DFT results

We ran r2SCAN+rVV10 on B₄C₂O₁₂Sb₂ (P1̄) and found that its density is 3.54 g cm⁻³, its energy above the convex hull of competing phases is 88 meV atom⁻¹ and its crystal binding energy relative to isolated atoms is 5.91 eV per atom.
When the (0 0 1) facet of As₃Ge₃K (Pnma) is calculated with r2SCAN+rVV10, the E_surf is 0.36 J/m^2.
When La4SnSb2 (I-42d) is calculated with r2SCAN+rVV10, the plasma energy is 1.86 eV, the root mean square (RMS) electron velocity on the Fermi surface is 2.02 ×10⁵ m/s, the bulk resistivity × electron mean free path is 30.9 ×10⁻¹⁶ Ω m², the lowest plasma frequency ω_p is 1.84 eV, the largest intraband plasma frequency is 1.90 eV and the ρλ product along the best axis is 30.3 ×10⁻¹⁶ Ω m².
When CaCl₁₀Ra₄ (I4/m) is calculated with r2SCAN+rVV10, the V_zz at the Ra nucleus is 4.09 ×10²¹ V/m², the EFG asymmetry parameter η at the Ra site is 0.70, the V_zz at the Ca nucleus is 0.018 ×10²¹ V/m², the EFG asymmetry parameter η at the Ca site is 0.00, the abs(C_Q) for Ca is 0.017 MHz and the highest nuclear quadrupole resonance frequency of calcium is 0.004 MHz.
We ran DFT (r2SCAN) on CuMgRh (Imma) and found that its V_zz at the Mg nucleus is 0.79 ×10²¹ V/m², its EFG asymmetry parameter η at the Mg site is 0.98, its abs(C_Q) for Mg is 3.79 MHz, its highest nuclear quadrupole resonance frequency of magnesium is 1.00 MHz, its V_zz at the Rh nucleus is -7.09 ×10²¹ V/m² and its EFG asymmetry parameter η at the Rh site is 0.01.
We ran hybrid DFT (HSE06) on Ca₂LiPd₂ (Immm) and found that its lowest ω_opt(Γ) (< 0 if imaginary) is 94.23 cm-1.
When Hg-site Zn (Zn_Hg) (next to 2 Se and 2 Te) in Cd₃Hg₂Se₄Te (P1) (1 in 6) is calculated with hybrid DFT (HSE06) (remark: doubtful: it includes the strain energy of another functional's geometry), the substitutional energy is -0.91 eV.
We ran DFT (r2SCAN) on O₅PaTlV (C2/c) and found that its E_hull is 90 meV atom⁻¹, its crystal binding energy relative to isolated atoms is 6.19 eV per atom, its density is 6.86 g cm⁻³ and its DFT+SOC formation energy is -2.766 eV per atom.
We ran DFT (r2SCAN) on Ga₃Si₂Y₃ (Cmcm) and found that its Y 4d PDOS at E_F (states/eV/Y atom) is 0.72, its Ga 4s PDOS at E_F (states/eV/Ga atom) is 0.026, its Ga 4p PDOS at E_F (states/eV/Ga atom) is 0.27 and its Si 3p PDOS at E_F (states/eV/Si atom) is 0.14.
When AsBa₂Cs₂Sb (P4mm) is calculated with HSE12, the calculated energy band gap is 1.66 eV.
We ran r2SCAN with HSE06 band edges on Cu-site Mg (Mg_Cu) in CuGeS₇Y₃ (P6₃) (in the growth that favours it most) and found that its defect formation energy at mid-gap is 0.98 eV.
When SrPb2CrF8 (P-1) is calculated with r2SCAN+U, the N_v at 300 K is 4.8e+20 cm^-3, the VB1–VB2 splitting in the spin channel of the VBM is 0.27 eV and the energy distance to the opposite-spin VBM is 2.15 eV.
When AgK₃O₂Rb₂Te (Pmm2) (+3% biaxial strain in the (100) plane) is calculated with DFT (r2SCAN), the a is 5.285 angstrom, the cell parameter along the b axis is 5.689 angstrom, the cell length c is 9.875 angstrom, the density is 3.108 g cm⁻³, the nearest-neighbor distance averaged over all atoms is 2.627 angstrom and the shortest center-to-vertex distance in the K coordination polyhedron is 2.664 angstrom.
We ran DFT-LDA on Sn3S5Se (R3) and found that its lowest ω_opt(Γ) (< 0 if imaginary) is 71.61 cm-1.
We ran HSEsol on LiSr2AgO4 (P4/mmm) (+3% uniaxial strain along [001], other dimensions held) and found that its lowest ω_opt(Γ) (< 0 if imaginary) is 88.40 cm-1.
When GeLiNaSe₄Zn (Pc) is calculated with DFT (r2SCAN), the average volume per atom is 25.6 Å^3/atom.
When Y2Ni2Ga (Cmmm) is calculated with DFT (r2SCAN), the 4d orbital population per Y atom (occupied states) is 2.1, the barycentre of the filled part of the Y 4d band referenced to the Fermi energy is -2.27 eV, the 3d orbital population per Ni atom (occupied states) is 8.9, the barycentre of the filled part of the Ni 3d band referenced to the Fermi energy is -1.93 eV, the 4s orbital population per Ga atom (occupied states) is 1.2 and the barycentre of the filled part of the Ga 4s band referenced to the Fermi energy is -6.33 eV.
We ran DFT (r2SCAN) on LaMg9Al2 (I41/amd) and found that its ε_2 at 0.5 eV excluding the intraband (Drude) term is 96, its ε_2 at 0.75 eV excluding the intraband (Drude) term is 82, its ε_2 at 1 eV excluding the intraband (Drude) term is 64, its ε_2 at 1.25 eV excluding the intraband (Drude) term is 53, its ε_2 at 1.5 eV excluding the intraband (Drude) term is 45 and its ε_2 at 2 eV excluding the intraband (Drude) term is 25.
We ran hybrid DFT (HSE06) on Cu₂Ge₂STe₃ (R3m) and found that its calculated energy band gap is 0.00 eV.
We ran HSE06 with spin–orbit coupling on mobile holes (h⁺) in Li₂O₂ (Pnma) and found that its peak thermoelectric power factor per relaxation time at 300 K is 14 ×10¹⁰ W/(m K² s), its peak thermoelectric power factor per relaxation time at 600 K is 39 ×10¹⁰ W/(m K² s) and its peak thermoelectric power factor per relaxation time at 900 K is 60 ×10¹⁰ W/(m K² s).
When La₂STe₂ (Cmc2₁) is calculated with r2SCAN+rVV10, the rigidity modulus is 21.1 GPa, the Young's modulus is 55.7 GPa, the Poisson's ratio is 0.32, the density is 5.66 g cm⁻³, the B is 50.6 GPa and the elastic anisotropy index Aᵁ is 0.42.
We ran Boltzmann equation in the hybrid HSE06 on Ca₄O₆Pd (R3̄c) (temperature: 300) and found that its HSE06-BTE ⟨κ_l⟩ at 300 K is 3.79 W/m-K, its min. principal κ_L (300 K, BTE, HSE06) is 3.17 W/m-K, its max/min LTC anisotropy at 300 K (DFT-HSE06 + BTE) is 1.58, its mean frequency-normalised phonon linewidth at 300 K from HSE06 Boltzmann transport is 2.23 % and its wave-like tunneling fraction of κ_L at 300 K from the Boltzmann transport equation with HSE06 is 15.48 %.
When Pt₄Sb₄Zr₃ (I4̄2m) is calculated with DFT (r2SCAN), the d_NN(Zr–Pt) is 2.68 angstrom and the d_NN(Pt–Sb) is 2.72 angstrom.
We ran DFT (PBEsol) on AgCu2PS4 (Pmn21) (remark: without LO-TO splitting) and found that its maximum zone-center phonon frequency (no LO-TO splitting) is 493 cm-1.